Q: What does DFT (r2SCAN) give for Sc₁₄Hf₁₅N₃₀ (space group P3̄m1)?
A: The unit-cell volume is 688.5 Å³ and the number of atoms in the cell is 59.

Q: What does DFT (r2SCAN) give for Lu₂Mn₂Si₂C (space group C2/m)?
A: The unit-cell volume (Z = 2) is 216.4 Å³.

Q: What does rVV10 give for YAl₃N₄ (space group P4̄3m)?
A: The unit-cell volume (8 atoms) is 100.2 Å³ and the volume per atom is 12.53 Å³.

Q: What does PET-OMat-S (machine-learned potential) give for Cr₂SbCl (space group R3̄m)?
A: The unit-cell volume (hexagonal axes) is 259.5 Å³ and the number of atoms in the cell is 12.